First-principles data

r²SCAN gives trigonal Tl₃Mg₂CdF₉ [P3̄m1, No. 164] a me* of 0.56 m_0.
r²SCAN gives orthorhombic Na₃H₂I [Immm, No. 71] a me* of 0.48 m_0.
GGA-PBEsol predicts that trigonal K₄SeSO₆ [P3m1, No. 156] has a me* of 1.87 m_0.
r²SCAN predicts that RaGa2SiS6 [P1] has a me* of 0.52 m_0.
r²SCAN+U+rVV10 predicts that monoclinic CrNp₂Cl₈ [C2/m, No. 12] has a me* of 28.00 m_0.
r²SCAN predicts that monoclinic Tb₂OS₂ [P2₁/c, No. 14] has a me* of 2.30 m_0.
r²SCAN predicts that trigonal SnSeO [P3₁, No. 144] has a me* of 0.28 m_0.
r²SCAN+U gives monoclinic Rb₂KUCl₈ [P2/m, No. 10] a me* of 44.00 m_0.
r²SCAN-L gives B7NP6 [I-4m2] (+1.5% biaxial strain in the (001) plane) a me* of 0.36 m_0.
r²SCAN predicts that orthorhombic Y₃Si₂O₈Cl [Pnma, No. 62] has a me* of 1.30 m_0.
r²SCAN+D3(BJ) gives trigonal ScSiTe₃ [P3̄1m, No. 162] a me* of 0.52 m_0.
r²SCAN+rVV10 gives orthorhombic CsNa₂P [Pmmn, No. 59] a me* of 0.19 m_0.
r²SCAN predicts that orthorhombic Ba₃SrSbBr₅ [Imm2, No. 44] has a me* of 0.47 m_0.
r²SCAN+rVV10 gives CsCu2Br3 [Cmcm] a me* of 0.36 m_0.
r²SCAN+rVV10 predicts that monoclinic Cd₂Sn₂AsP₃ [C2, No. 5] has a me* of 0.07 m_0.
r²SCAN+rVV10 gives Na3Tl2I5 [R-3m] a me* of 0.66 m_0.
LDA predicts that tetragonal Ca₃In₂O₆ [I4/mmm, No. 139] has a me* of 0.30 m_0.
GGA-PBEsol gives cubic LiLuNiSi [F4̄3m, No. 216] a me* of 0.67 m_0.
r²SCAN+U gives Li3CoMnO5 [C2/m] a me* of 49.00 m_0.
r²SCAN predicts that orthorhombic scandium molybdate [Pbcn, No. 60] has a me* of 1.60 m_0.
r²SCAN+D3(BJ) predicts that triclinic C₄H₅IN₂O [P1̄, No. 2] (-3% biaxial strain parallel to (010)) (remark: doubtful) has a me* of 1.45 m_0.
GLLB-SC predicts that monoclinic NaMg₂AlSeS₃ [Cm, No. 8] (-2% biaxial strain parallel to (010)) has a me* of 0.30 m_0.
r²SCAN+U predicts that monoclinic Fe₂VO₃(PO₄) [Cm, No. 8] has a me* of 7.20 m_0.
GGA-PBEsol gives Na2HgSnS4 [I-4] a me* of 0.27 m_0.